Calculated properties

* Ba4HfBi4 (P-43n): r²SCAN+rVV10 volume of the conventional unit cell (Z = 8) 3102 Å³